First-principles data

Q: What does r2SCAN meta-GGA give for CdSe3Te2Zn4 [Imm2, No. 44] (remark: doubtful: it includes the strain energy of another functional's geometry)?
A: The formation energy from the elements is -0.69 eV atom⁻¹.

Task: estimate the DFT (PBEsol) result for Cu4InSn [F-43m, No. 216].
Answer: formation energy from the elements 0.00 eV atom⁻¹